[r2SCAN+rVV10] Ti2SeS3 (Pm): E above hull = 2 meV atom⁻¹, cohesive energy = 5.09 eV atom⁻¹, Fermi-level density of states = 0.05 per eV per atom, bare Sommerfeld coefficient = 0.78 mJ/(mol K²), mass per unit volume = 3.74 g/cc
[r2SCAN meta-GGA] AgMg5Y4 (C2/m): E above hull = 48 meV atom⁻¹, cohesive energy = 2.90 eV atom⁻¹, Fermi-level density of states = 0.72 per eV per atom, bare Sommerfeld coefficient = 17.0 mJ/(mol K²), mass per unit volume = 3.76 g/cc
[r2SCAN meta-GGA] Zn8PdIr2 (Cmmm): E above hull = 95 meV atom⁻¹, cohesive energy = 2.97 eV atom⁻¹, Fermi-level density of states = 0.38 per eV per atom, bare Sommerfeld coefficient = 9.9 mJ/(mol K²), mass per unit volume = 10.32 g/cc, formation energy per atom including spin-orbit coupling = -0.223 eV atom⁻¹
[r2SCAN meta-GGA] FeMnYSi2 (I-4m2): E above hull = 0.0 meV atom⁻¹, cohesive energy = 4.88 eV atom⁻¹, Fermi-level density of states = 0.21 per eV per atom, bare Sommerfeld coefficient = 2.50 mJ/(mol K²), mass per unit volume = 5.34 g/cc
[r2SCAN meta-GGA] Ti2RhZn (P4/mmm): E above hull = 89 meV atom⁻¹, cohesive energy = 4.55 eV atom⁻¹, Fermi-level density of states = 0.76 per eV per atom, bare Sommerfeld coefficient = 7.16 mJ/(mol K²), mass per unit volume = 7.31 g/cc
[r2SCAN meta-GGA] V5Cr4Mn (P4/mmm): E above hull = 21 meV atom⁻¹, cohesive energy = 4.08 eV atom⁻¹, Fermi-level density of states = 0.81 per eV per atom, bare Sommerfeld coefficient = 19.0 mJ/(mol K²), mass per unit volume = 6.75 g/cc
[r2SCAN meta-GGA] BaRh2Sn3 (Cmcm): E above hull = 57 meV atom⁻¹, cohesive energy = 4.36 eV atom⁻¹, Fermi-level density of states = 0.38 per eV per atom, bare Sommerfeld coefficient = 5.34 mJ/(mol K²), mass per unit volume = 8.23 g/cc, formation energy per atom including spin-orbit coupling = -0.571 eV atom⁻¹
[r2SCAN meta-GGA] GaZr2N (R-3m): E above hull = 109 meV atom⁻¹, cohesive energy = 5.98 eV atom⁻¹, Fermi-level density of states = 0.35 per eV per atom, bare Sommerfeld coefficient = 3.32 mJ/(mol K²), mass per unit volume = 6.88 g/cc